r2SCAN+rVV10 gives Rb4PdSbCl12 [P4/mmm] a quadrupole coupling size (Sb) of 14.2 MHz and a highest NQR line (Sb) of 4.27 MHz.
r2SCAN meta-GGA gives CaAl<sub>12</sub>Si<sub>4</sub>O<sub>27</sub> [P-3] (remark: without LO-TO splitting) a highest zone-center phonon of 985 cm⁻¹.
rVV10 gives V<sub>5</sub>WFe<sub>4</sub> [P4/mmm] (remark: doubtful) a magnetic moment of 0.27 μB per atom.
r2SCAN meta-GGA gives La<sub>3</sub>Co [P6<sub>3</sub>/mcm] a states at the Fermi level per eV per atom of its element (La 5d) of 1.14, a states at the Fermi level per eV per atom of its element (La 4f) of 0.13 and a states at the Fermi level per eV per atom of its element (Co 3d) of 0.46.
DFT-LDA gives CaCo<sub>2</sub>SiSb [I4mm] (biaxial ε<sub>∥</sub> = +2.4%, (001) plane) a calculated band gap of 0.00 eV.
HSE06 hybrid DFT gives CsNiTiOF<sub>5</sub> [Imma] a calculated least direct gap of 4.58 eV.
r2SCAN meta-GGA predicts that TaCrAl [Imma] has a quadrupole coupling size (Cr) of 6.97 MHz, a highest NQR line (Cr) of 3.48 MHz, a field gradient Vzz (Al) of -1.76 ×10²¹ V/m², a field gradient's asymmetry (Al) of 0.94, a quadrupole coupling size (Al) of 6.25 MHz and a highest NQR line (Al) of 1.67 MHz.
r2SCAN meta-GGA gives Fe6SiB2 [Immm] a states at the Fermi level per eV per atom of its element (Fe 3d) of 0.74, a states at the Fermi level per eV per atom of its element (Si 3p) of 0.24 and a states at the Fermi level per eV per atom of its element (B 2p) of 0.19.
r2SCAN meta-GGA gives Y<sub>5</sub>Pt<sub>2</sub>Sb(001) [I4/mcm] (Sb-terminated, with 2 Y beneath and, on the other side, terminated by 2 Y, with YPt<sub>2</sub> beneath) a mean surface energy of 0.86 J/m² and a mean tensile surface stress averaged over directions of -0.1 N/m.
r2SCAN meta-GGA gives VW<sub>5</sub>Mo<sub>4</sub> [P4/mmm] a mean interband ε2 from 800 to 2500 nm of 33.
r2SCAN meta-GGA predicts that Pt<sub>4</sub>AgZn<sub>8</sub> [Pmm2] has a mean Bader basin volume (Pt) of 19.8 Å³, a mean Bader basin volume (Ag) of 16.9 Å³ and a mean Bader basin volume (Zn) of 12.1 Å³.
PBEsol+DMFT predicts that Co<sub>2</sub>Sn<sub>3</sub>Pb [Fmm2] has a largest lasting moment of a d shell in the paramagnet of 0.223 μB, a largest instantaneous moment of a d shell of 1.412 μB and a mass enhancement of the quasiparticles of 1.411.
HSE06 hybrid DFT gives the Nb<sub>Cr</sub> defect in A15 Cr<sub>3</sub>Ir (1 in every 24 substituted) a density of states within about 0.4 eV of the Fermi level of 0.828 states/eV per atom.
r2SCAN+rVV10 predicts that CsAgDyCl<sub>5</sub> [C2/c] (remark: 4f levels left out) has an energy above hull of 61 meV/atom and a density of 3.88 g/cm³.
r2SCAN meta-GGA predicts that Zr<sub>5</sub>PdBi<sub>3</sub> [P6<sub>3</sub>/mcm] has a mean Bader basin volume (Zr) of 17.1 Å³, a mean Bader basin volume (Pd) of 22.5 Å³ and a mean Bader basin volume (Bi) of 30.9 Å³.
r2SCAN+rVV10 predicts that a-Zn–In–Ga–O (29.9 at.% Zn, 11.5 at.% In, 4.6 at.% Ga and 54 at.% O) (remark: a learned potential made the glass) has a Cahill-Pohl minimum thermal conductivity at 300 K of 0.95 W/(m K), a Cahill-Pohl minimum thermal conductivity at high temperature of 1.1 W/(m K), a longitudinal speed of sound of 5.18 km/s and a transverse speed of sound of 2.56 km/s.
PET-MAD-S 1.6 (machine-learned potential) predicts that Fr<sub>2</sub>ZnCdAs<sub>2</sub> [P-6m2] (2/2 superlattice) has a bulk modulus of 30 GPa.
r2SCAN+rVV10 gives LaCuSnSe<sub>3</sub> [P2<sub>1</sub>/m] an electrons per atom (filled shells, La 5d) of 1.9, an electrons per atom (filled shells, La 4f) of 0.2, a band centre from the valence band top (filled shells, La 4f) of -1.76 eV, an electrons per atom (filled shells, Cu 3d) of 9.7, a band centre from the valence band top (filled shells, Cu 3d) of -2.14 eV and an electrons per atom (filled shells, Sn 5s) of 1.9.
r2SCAN+rVV10 predicts that C<sub>6</sub>H<sub>6</sub>AgNO<sub>3</sub>S [P2<sub>1</sub>/c] has a calculated band gap of 3.32 eV.
r2SCAN meta-GGA gives niobium(IV) pyrophosphate [P2<sub>1</sub>] a site moments (Nb) of 0.49 μB.
r2SCAN meta-GGA predicts that Ti5Ge3O [P63/mcm] has a zero point swelling of 0.56 % of volume, a volume at 300 K of 14.26 Å³/atom, a density at 300 K of 6.12 g/cm³, a static bulk modulus of 161 GPa, a bulk modulus at 0 K of 157 GPa and a bulk modulus at 300 K of 154 GPa.
r2SCAN meta-GGA gives ZrSi<sub>3</sub> [Cmcm] a formation energy of -0.39 eV per atom.
N12 predicts that Co<sub>4</sub>NiAg<sub>3</sub> [Cmmm] has a volume of 13.0 Å³ per atom.
r2SCAN meta-GGA gives Ca<sub>4</sub>Ni<sub>2</sub>RhC<sub>5</sub> [C2/m] a shear modulus of 30.6 GPa, a Young's modulus of 82.3 GPa, a Poisson ratio of 0.34, a density of 3.81 g/cm³, a hydrostatic bulk modulus of 85.3 GPa and a universal anisotropy index of 5.2.